First-principles data

With r²SCAN, we obtain for Fe1 Mn1 O14 Sb3 Y3 [R-3m] a net magnetic moment of 0.4 μB/atom.
Calculations on Sc2HfMn [P4/mmm] with HSE (remark: doubtful) yield a formation energy of 0.0 eV/atom.
With PET-MAD-S 1.6 (machine-learned potential), we obtain for Ca1 Li1 N1 [P4₂/mmc] (remark: without LO-TO splitting) a highest zone-center phonon frequency of 739 cm-1.
With HSE, we obtain for Ag2 Cs2 S4 Ti1 [P4₂/mcm] a calculated least direct gap of 2.98 eV.
Calculations on Be2 Cl6 Ga1 K1 [C2/c] with r²SCAN+rVV10 yield a field gradient Vzz (K) of -0.90 ×10²¹ V/m², a field gradient's asymmetry (K) of 0.33, a quadrupole coupling size (K) of 1.32 MHz, a highest NQR line (K) of 0.670 MHz, a field gradient Vzz (Be) of -0.29 ×10²¹ V/m² and a field gradient's asymmetry (Be) of 0.45.
With r²SCAN, we obtain for Cu2 Pu1 S4 Tl2 [C2/m] an electron mass (at 9° from the normal to the bc plane) of 2.6 m_e, an electron mass (along b) of 10 m_e and an electron mass (at 9° from c) of 11 m_e.
Calculations on electron carriers in Ba2 F18 Zn7 [P-1] with r²SCAN+SOC yield a highest power factor over relaxation time (300 K) of 2.9 ×10¹⁰ W/(m K² s), a highest power factor over relaxation time (600 K) of 8.1 ×10¹⁰ W/(m K² s) and a highest power factor over relaxation time (900 K) of 15 ×10¹⁰ W/(m K² s).
With r²SCAN+rVV10, we obtain for amorphous Li₂O-doped TeO₂ (20 mol% Li₂O) (remark: a learned potential made the glass) a density of 4.95 g/cm³.
Calculations on a tetragonal SrTiN₂ (001)/hexagonal MoS₂ (0001) junction with r²SCAN+rVV10 yield a work of separation of 0.61 J/m², a shortest distance across of 3.19 Å and an interface dipole of -2.02 eV.
Calculations on MgCdGe2P4 [I-4] with r²SCAN yield a volume of 22 Å³/atom.
With DFT-LDA, we obtain for Cu1 Sn1 Zr1 [Pnma] (remark: doubtful: it includes the strain energy of another functional's geometry) a formation energy of -0.4 eV/atom.
Calculations on Sn4PbSiN2 [P2/m] with HSE yield a volume of 20 Å³/atom.
With r²SCAN+rVV10, we obtain for Ho1 K3 Se6 Y2 [C2/m] a distance to the next valence band of 0.00 eV.
With r²SCAN, we obtain for NbNi15Sn4 [P4/mmm] an electrons per atom (filled shells, Sn 5p) of 3.0 and a band centre from the Fermi level (filled shells, Sn 5p) of -4.70 eV.
Calculations on Ga1 Gd2 O7 Sb1 [Imma] with HSE yield a calculated band gap of 4.2 eV.
With r²SCAN, we obtain for Bi1 O6 Pu1 Sr1 [P-31c] an energy above hull of 88 meV/atom, a cohesive energy of 5.00 eV/atom, a density of 7.11 g/cm³ and a formation energy with spin-orbit coupling of -2.304 eV/atom.